Calculated properties

When P-4m2 Ga2AsP(001) [zincblende (100)] on Pnma Ba3GeO(010) is calculated with r²SCAN+rVV10, the work of separation is 1.43 J/m^2 and the smallest cross-interface atomic separation is 1.84 Å.
We ran r²SCAN+rVV10 on body-centered cubic Li (111)/hexagonal Ta$_3$AlC$_2$ (0001) and found that its work of separation is 2.39 J/m^2, its smallest cross-interface atomic separation is 2.91 Å and its junction contact potential is -2.22 eV.
We ran r²SCAN+rVV10 on D019 Ti$_3$Al (0001)/body-centered cubic Mo (110) and found that its work of separation is 5.40 J/m^2, its smallest cross-interface atomic separation is 2.61 Å and its junction contact potential is -0.31 eV.
When R-3m NaYS2(10-14) on Fm-3m PbF2(110) is calculated with r²SCAN+rVV10, the work of separation is 0.83 J/m^2, the smallest cross-interface atomic separation is 2.22 Å and the interface dipole potential step ΔV is 0.92 eV.